Simulation summary

Ba2OClF (P3m1) by r²SCAN+rVV10 => electron density of states mass 0.45 m_e, effective density of conduction states at 300 K 7.7e+18 per cm³, distance to the next conduction band 0.95 eV, hole mass 6.9 m_e, hole density of states mass 12 m_e, effective density of valence states at 300 K 1.1e+21 per cm³
CuAl2(101) (I4/mcm) deposited on AlN(10-10) (P6_3mc) by r²SCAN+rVV10 => shortest distance across 1.90 Å, interface dipole 0.881 eV
HgAlTeBr (P3m1) by mTASK (remark: doubtful) => hole mass (harmonic mean over directions) 1.389 m_e
Y2AgC (R-3m) by r²SCAN => colour CIELAB (L*) 74, colour CIELAB (a*) 1, colour CIELAB (b*) -3, colour CIELAB (C*) 3